First-principles data

| Formula | Symmetry | Theory | Bulk modulus B$_{0}$ [GPa] |
|---|---|---|---|
| tetragonal Sn$_{4}$S$_{5}$ | I4/m, #87 | r²SCAN+rVV10 | 54 |
| rhombohedral Ti$_{3}$N | R$\bar{3}$c, #167 | PET-MAD-S 1.6 (machine-learned potential) | 167 |
| tetragonal Pt$_{3}$MgLa$_{2}$Si$_{4}$ | P$\bar{4}$m2, #115 | r2SCAN | 130 |
| FeNiNa$_{2}$F$_{7}$ weberite | - | r²SCAN+U | 66 |